Computed values

- MgV3O7 in Pnma: HSE06 largest unsigned sphere-projected magnetic moment among vanadium sites 0.71 μ_B
- Ca3MnO4 in No. 12: HSE06 largest unsigned sphere-projected magnetic moment among manganese sites 4.35 μ_B
- CsRb2CrO4 in No. 121: HSE06 largest unsigned sphere-projected magnetic moment among chromium sites 0.78 μ_B
- KVCl3 in No. 194: HSE06 largest unsigned sphere-projected magnetic moment among vanadium sites 2.43 μ_B
- RbNaOs2O8 in No. 12: HSE06 largest unsigned sphere-projected magnetic moment among osmium sites 0.33 μ_B, largest unsigned sphere-projected magnetic moment among oxygen sites 0.11 μ_B
- VO(H2PO2)2·H2O in No. 15: HSE06 largest unsigned sphere-projected magnetic moment among vanadium sites 0.72 μ_B, largest unsigned sphere-projected magnetic moment among oxygen sites 0.12 μ_B
- CuPtCl6 in No. 12: HSE06 largest unsigned sphere-projected magnetic moment among copper sites 0.66 μ_B
- SrRh2O6 in No. 162: HSE06 largest unsigned sphere-projected magnetic moment among rhodium sites 0.83 μ_B, largest unsigned sphere-projected magnetic moment among oxygen sites 0.35 μ_B
- NaPuVBr6 in No. 163: HSE06 largest unsigned sphere-projected magnetic moment among plutonium sites 4.81 μ_B, largest unsigned sphere-projected magnetic moment among vanadium sites 2.59 μ_B
- V4Mo2O13 in No. 1: HSE06 largest unsigned sphere-projected magnetic moment among vanadium sites 1.42 μ_B, largest unsigned sphere-projected magnetic moment among oxygen sites 0.10 μ_B
- double perovskite Cs2AgFeBr6: HSE06 largest unsigned sphere-projected magnetic moment among iron sites 4.03 μ_B
- LiZnCrF6 in No. 163: HSE06 largest unsigned sphere-projected magnetic moment among chromium sites 2.44 μ_B
- Bi2NiAlO6 in No. 146: HSE06 largest unsigned sphere-projected magnetic moment among nickel sites 1.72 μ_B, largest unsigned sphere-projected magnetic moment among oxygen sites 0.23 μ_B
- Fr2RaZn3F12 in No. 166: HSE06 largest unsigned sphere-projected magnetic moment among zinc sites 0.21 μ_B, largest unsigned sphere-projected magnetic moment among fluorine sites 0.15 μ_B
- La2MgFeO6 in No. 12: HSE06 largest unsigned sphere-projected magnetic moment among iron sites 3.29 μ_B, largest unsigned sphere-projected magnetic moment among oxygen sites 0.12 μ_B
- Ba2Bi2CuZnF14 in No. 15: HSE06 largest unsigned sphere-projected magnetic moment among copper sites 0.82 μ_B
- Cs2PbMnBr6 in No. 164: HSE06 largest unsigned sphere-projected magnetic moment among manganese sites 4.57 μ_B
- SrFe2F6 in No. 12: HSE06 largest unsigned sphere-projected magnetic moment among iron sites 3.46 μ_B
- CaCu3V4O12 in No. 148: HSE06 largest unsigned sphere-projected magnetic moment among vanadium sites 0.78 μ_B, largest unsigned sphere-projected magnetic moment among copper sites 0.72 μ_B
- NaBaUCl6 in No. 163: HSE06 largest unsigned sphere-projected magnetic moment among uranium sites 2.72 μ_B
- Fr3VOF5 in No. 107: HSE06 largest unsigned sphere-projected magnetic moment among vanadium sites 0.74 μ_B
- Cr4O(PO4)2 in P21/c: HSE06 largest unsigned sphere-projected magnetic moment among chromium sites 3.14 μ_B
- CsRh(HF2)F4 in No. 2: HSE06 largest unsigned sphere-projected magnetic moment among rhodium sites 0.59 μ_B
- CaMnF4 in C2/c: HSE06 largest unsigned sphere-projected magnetic moment among manganese sites 4.21 μ_B
- CsRbPd2O4 in No. 38: HSE06 largest unsigned sphere-projected magnetic moment among palladium sites 0.40 μ_B, largest unsigned sphere-projected magnetic moment among oxygen sites 0.39 μ_B
- KTlRuO4 in No. 2: HSE06 largest unsigned sphere-projected magnetic moment among ruthenium sites 0.82 μ_B, largest unsigned sphere-projected magnetic moment among oxygen sites 0.29 μ_B
- SrY3V4O16 in P-4m2: HSE06 largest unsigned sphere-projected magnetic moment among oxygen sites 0.19 μ_B, largest unsigned sphere-projected magnetic moment among vanadium sites 0.12 μ_B
- PbCdMn2Br8 in No. 10: HSE06 largest unsigned sphere-projected magnetic moment among manganese sites 4.58 μ_B
- Ba2CuO3 in No. 71: HSE06 largest unsigned sphere-projected magnetic moment among copper sites 0.61 μ_B
- CuZn3Se4 in No. 215: HSE06 largest unsigned sphere-projected magnetic moment among copper sites 0.19 μ_B
- NiMnSc2O6 in P21/c: HSE06 largest unsigned sphere-projected magnetic moment among manganese sites 2.65 μ_B, largest unsigned sphere-projected magnetic moment among nickel sites 1.68 μ_B
- Ti6CCl12 in No. 1: HSE06 largest unsigned sphere-projected magnetic moment among titanium sites 0.84 μ_B